Simulation summary

r2SCAN+rVV10 predicts that AsS2 (P-3m1, #164) has a cell volume (3 atoms) of 60.11 Å³.

r²SCAN predicts that Ni6Ga8Si (R-3, #148) has a cell volume (hexagonal axes, 45 atoms) of 602.6 Å³.

PET-OMat-S (machine-learned potential) predicts that KNa2As (Fm-3m, #225) has a cell volume (Z = 4) of 413.1 Å³.

WC gives CaPd5 (P6/mmm) a cell volume of 106.0 Å³ and a number of formula units Z of 1.

r2SCAN+U gives LiBeTiF7 (Cm, #8) a cell volume (Z = 4) of 530.8 Å³.

r²SCAN gives MoGeO2 (R-3m, #166) a cell volume (hexagonal axes) of 141.7 Å³, a number of formula units Z of 3 and a volume per atom of 11.81 Å³.

r2SCAN+rVV10 gives FrKTe4 (P4/mmm) a cell volume of 242.1 Å³ and a number of atoms in the cell of 6.

LAK gives Ca2CdO3 (P-3m1, #164) a cell volume of 83.70 Å³ and a number of formula units Z of 1.

r2SCAN+rVV10 gives Na2MgSiTe4 (I-4, #82) a cell volume of 532.2 Å³ and a number of formula units Z of 2.

r²SCAN predicts that RuCo3Ag (R3m) has a cell volume (hexagonal axes) of 194.0 Å³ and a number of formula units Z of 3.

r2SCAN+U predicts that ZnMo2O4 (P1) has a cell volume (42 atoms) of 500.2 Å³.

r2SCAN+rVV10 predicts that Y2Tc3NiSi4 (P-4m2) has a cell volume of 163.5 Å³, a number of atoms in the cell of 10 and a volume per atom of 16.35 Å³.

HSE06 predicts that Be2SiO4 (R-3) has a cell volume (hexagonal axes, 126 atoms) of 1106 Å³.

r²SCAN gives ScRhPtCu (F-43m, #216) a cell volume (Z = 4) of 238.4 Å³ and a volume per atom of 14.90 Å³.

r²SCAN gives CuSc2TaN4 (P63/mmc) a cell volume of 214.7 Å³ and a number of atoms in the cell of 16.

PBEsol predicts that Sn2Bi2Te5 (Cm, #8) has a cell volume (18 atoms) of 605.2 Å³.

r2SCAN+rVV10 gives Cs2SnI2Cl4 (I4/mmm, #139) a cell volume of 626.0 Å³ and a number of atoms in the cell of 18.

OFR2 gives MgTiCuZn (F-43m, #216) a cell volume of 237.0 Å³ and a number of atoms in the cell of 16.

MACE-MPA-0 (machine-learned potential) predicts that Ti2SiGe3 (Pc, #7) has a cell volume of 186.5 Å³, a number of formula units Z of 2 and a volume per atom of 15.54 Å³.

r²SCAN gives MoRh2Cu (P21/m, #11) a cell volume (80 atoms) of 1086 Å³.

r2SCAN+rVV10 gives Rb4AgI5 (I4) a cell volume (Z = 2) of 882.4 Å³.

PET-OMat-S (machine-learned potential) predicts that antifluorite K2PtCl6 (Fm-3m) has a cell volume of 1003 Å³, a number of atoms in the cell of 36 and a volume per atom of 27.86 Å³.

LDA predicts that Na2S (P63/mmc, #194) has a cell volume of 113.2 Å³ and a number of atoms in the cell of 6.

PBEsol gives beta-Sn (I41/amd) a cell volume (4 atoms) of 107.2 Å³.

MS2 predicts that CsLaP4O12 (P21, #4) has a cell volume (36 atoms) of 591.5 Å³ and a volume per atom of 16.43 Å³.

r²SCAN predicts that Pb(CO3)2 (I-42d) has a cell volume of 564.8 Å³ and a number of formula units Z of 4.

SevenNet-l3i5 (machine-learned potential) gives InAlO3 (R-3c, #167) a cell volume (hexagonal axes) of 307.8 Å³, a number of formula units Z of 6 and a volume per atom of 10.26 Å³.

r2SCAN+SOC predicts that ZrCuSi2 (P4/nmm) has a cell volume (Z = 2) of 123.7 Å³.

GFN1-xTB (tight binding) gives ordered Sn0.25Si0.25Ge0.5 (I-42d, #122) a cell volume (16 atoms) of 403.1 Å³.

PBEsol predicts that NiTaF6 (Fm-3m, #225) (remark: doubtful) has a cell volume (Z = 4) of 524.4 Å³ and a volume per atom of 16.39 Å³.

r²SCAN gives Cu2MgSiS3Te (Cm) a cell volume of 329.4 Å³, a number of formula units Z of 2 and a volume per atom of 20.59 Å³.

r²SCAN predicts that Cs2Rh2AuBi2 (I4/mmm, #139) has a cell volume (14 atoms) of 449.4 Å³ and a volume per atom of 32.10 Å³.